First-principles data

Calculations on orthorhombic Hf2ZrV (Imm2, orthorhombic) with DFT-PBE (remark: another spin order may be lower) yield a net magnetic moment of 1.72 μB per formula unit. With DFT-PBE, we obtain for orthorhombic V2IrB2 (Pnnm, orthorhombic) a net magnetic moment of 0.00 μB per formula unit. With DFT-r2SCAN, we obtain for orthorhombic YNiGe2 (Cmcm, orthorhombic) a net magnetic moment of 0.00 μB per formula unit. Calculations on anti-ThCr2Si2-type Gd2BiO2 with optB88-vdW+U (remark: other calculations of this phase find no net moment) yield a net magnetic moment of 14.01 μB per formula unit. Calculations on La2Pd6Cu11 (R-3m) with DFT-r2SCAN yield a net magnetic moment of 0.00 μB per formula unit. With r²SCAN+U, we obtain for orthorhombic LiFeVO4 (Imma, orthorhombic) a net magnetic moment of 0.00 μB per formula unit. With DFT-PBEsol, we obtain for rhombohedral InHfS2 (R-3m, rhombohedral) a net magnetic moment of 0.00 μB per formula unit. With r²SCAN+rVV10, we obtain for orthorhombic V2Cu3Pd3 (Fmmm, orthorhombic) (remark: another spin order may be lower) a net magnetic moment of 5.26 μB per formula unit. With DFT (LDA), we obtain for WReS4 (P-6m2) (remark: doubtful: the run may have ended in a false, metastable or unconverged electronic or spin state) a net magnetic moment of 0.23 μB per formula unit. Calculations on orthorhombic CsMgIrF6 (Imma, orthorhombic) with DFT-r2SCAN yield a net magnetic moment of 0.00 μB per formula unit. With r²SCAN+rVV10, we obtain for rhombohedral Li4In7AlGe4Sb4 (R3m, rhombohedral) a net magnetic moment of 0.00 μB per formula unit. With HSEsol, we obtain for Cs2SbICl5 (P4/mmm) a net magnetic moment of 0.00 μB per formula unit. With r²SCAN+rVV10, we obtain for orthorhombic CdSiAs2 (Pna21, orthorhombic) a net magnetic moment of 0.00 μB per formula unit. Calculations on triclinic CoMn2Fe3(PO4)6 (P1, triclinic) with r²SCAN+U yield a net magnetic moment of 1.00 μB per formula unit. Calculations on rhombohedral LiBe4As3 (R3m, rhombohedral) with DFT-r2SCAN yield a net magnetic moment of 0.00 μB per formula unit. Calculations on monoclinic CoPt2 (C2/m, monoclinic) with DFT-r2SCAN (remark: the magnetic order is undecided) yield a net magnetic moment of 2.6 μB per formula unit. With DFT-r2SCAN, we obtain for orthorhombic VFeB (Pmma, orthorhombic) a net magnetic moment of 0.00 μB per formula unit. Calculations on tetragonal Hf2Ir2Co2ZnIn (P-4m2, tetragonal) with WC (remark: other calculations of this phase find no net moment) yield a net magnetic moment of 1.10 μB per formula unit. Calculations on rhombohedral LaLuSe2 (R-3m, rhombohedral) with DFT-r2SCAN yield a net magnetic moment of 0.00 μB per formula unit. Calculations on TiCo2Ga (Fm-3m) with GAM yield a net magnetic moment of 1.03 μB per formula unit. Calculations on monoclinic Ti5In9Ge6 (P21, monoclinic) with DFT-r2SCAN yield a net magnetic moment of 0.00 μB per formula unit. With HISS, we obtain for monoclinic MnCoPt2Ni2 (P2/m, monoclinic) (remark: another spin order may be lower) a net magnetic moment of 9.09 μB per formula unit. With HSEsol, we obtain for hexagonal MnIr3 (P63/mmc, hexagonal) (remark: not the ground state) a net magnetic moment of 2.77 μB per formula unit. With r²SCAN+rVV10, we obtain for cubic Tl2CuFeF6 (Fm-3m, cubic) a net magnetic moment of 5.0 μB per formula unit.